Simulation summary

Rh(SH)S (space group R3m) / r2SCAN+rVV10 / nearest-neighbour bond length d(H–S) 1.40 Å / nearest-neighbour bond length d(Rh–S) 2.34 Å
Ba$_4$AlNbO$_8$ (space group P2$_1$/c) / r2SCAN / nearest-neighbour bond length d(Al–O) 1.76 Å / nearest-neighbour bond length d(Nb–O) 1.90 Å / nearest-neighbour bond length d(Ba–O) 2.51 Å